Calculated properties

LaOF (lanthanum oxide fluoride) (Pnma, No. 62) | r2SCAN | compression modulus 124 GPa
Ti₂Fe₄Ga₃ (P3̄m1, No. 164) | r2SCAN | compression modulus 124 GPa
In3NAsSb (Cm), Cm order with 67% unlike pairs | SevenNet-0 (machine-learned potential) | compression modulus 48 GPa
B8 baria | r2SCAN | compression modulus 75 GPa [experiment: BaO (Fm-3m): bulk modulus 74.06 GPa (298 K, isothermal)]